{"compound": "MgMn2(BO3)2", "space_group": "R-3, #148", "method": "r2SCAN+U", "average volume per atom [Å3/atom]": 10}
{"compound": "Sc4TiVNi6", "space_group": "C2/m, #12", "system": "on the lattice of Sc4TiVPd6", "method": "r2SCAN+rVV10", "average DOS within approximately ±0.4 eV of the Fermi level [states/eV per atom]": 0.899}
{"compound": "Ba4Ta3VO12", "space_group": "Im-3m", "method": "r2SCAN+U", "plasma frequency ω_p [eV]": 2.11, "root-mean-square Fermi velocity [×10⁵ m/s]": 4.05, "product of electrical resistivity ρ and carrier mean free path λ [×10⁻¹⁶ Ω m²]": 45.3, "transport spin polarization [%]": -100}
{"compound": "SrBiNO5", "space_group": "P1", "system": "neutral O vacancy (site 6 of 6), 32-atom cell, from the pure elements", "method": "MS-B86bl", "remark": "doubtful: it includes the strain energy of another functional's geometry", "formation energy [eV]": 0.8}